Calculated properties

B2 ScAl (space group Pm3̄m, #221)
functional: SevenNet-0 (machine-learned potential)
unit cell volume (Z = 1): 38.72 Å³

BaCuAs (space group P-6m2)
functional: r2SCAN
unit cell volume: 376.5 Å³
number of formula units Z: 5

D03 TaW₃
functional: r2SCAN+rVV10
unit cell volume: 258.9 Å³
number of atoms in the cell: 16
volume per atom: 16.18 Å³

WNiB (space group Cmcm, #63)
functional: PET-OMat-S (machine-learned potential)
unit cell volume (Z = 4): 127.3 Å³

zinc blende tantalum(IV) carbide
functional: PBEsol
unit cell volume: 110.3 Å³
number of formula units Z: 4

ScBe2 (space group P6/mmm)
functional: PBE
unit cell volume (3 atoms): 41.28 Å³
volume per atom: 13.76 Å³

SrNpN₃ (space group Pm3̄m, #221)
functional: r2SCAN
unit cell volume (5 atoms): 73.45 Å³

ZrTiS6 (space group Pm)
functional: PET-MAD-S 1.6+D3(BJ) (machine-learned potential)
unit cell volume: 157.1 Å³
number of formula units Z: 1
volume per atom: 19.64 Å³

LaNi2Si (space group R-3m)
functional: HSE06
unit cell volume (hexagonal axes): 207.3 Å³
number of atoms in the cell: 12

AuCuGa₂O₄ (space group P6̄m2, #187)
functional: r2SCAN+D4
unit cell volume (Z = 1): 90.83 Å³
volume per atom: 11.35 Å³

Sc3Ir3SiP2 (space group P-62m)
functional: r2SCAN
unit cell volume (Z = 1): 136.9 Å³

Zr₄CdGa (space group I422, #97)
functional: r2SCAN+SOC
unit cell volume (12 atoms): 256.7 Å³

Ba₂Zn₂O₂SeTe (space group P3m1, #156)
functional: r2SCAN
unit cell volume: 195.6 Å³
number of atoms in the cell: 8

TiNiAuAl (space group F4̄3m, #216)
functional: r2SCAN
unit cell volume: 233.1 Å³
number of formula units Z: 4

Cs₂Ga₂As₂O (space group C2/m, #12)
functional: r2SCAN
unit cell volume: 374.1 Å³
number of formula units Z: 2

WCo8 (space group I4/mmm)
functional: MACE-MPA-0 (machine-learned potential)
unit cell volume (18 atoms): 202.2 Å³

Ni₅Cu₆ (space group C2/m, #12)
functional: MACE-MPA-0 (machine-learned potential)
unit cell volume (Z = 2): 252.2 Å³

beta-Y2Si2O7 (space group C2/m)
functional: r2SCAN
unit cell volume: 286.7 Å³
number of formula units Z: 2

NiPtPd₈Bi₂ (space group C2/m, #12)
functional: BEEF-vdW
unit cell volume: 407.7 Å³
number of formula units Z: 2

CsKHfO₃ (space group Cmcm, #63)
functional: r2SCAN
unit cell volume (Z = 4): 478.8 Å³

Au₅Ag₆Cu (space group Immm, #71)
functional: EAM (force field)
unit cell volume (Z = 2): 394.1 Å³

Sc4AsP2Te (space group Cmmm)
functional: rev-vdW-DF2
unit cell volume: 330.6 Å³
number of atoms in the cell: 16
volume per atom: 20.66 Å³

Cs2K2Mg4Sb3As (space group I4mm)
functional: HSE06
unit cell volume: 809.2 Å³
number of formula units Z: 2

Ca₂LaMg₉ (space group R3̄m, #166)
functional: r2SCAN
unit cell volume (hexagonal axes, Z = 3): 980.3 Å³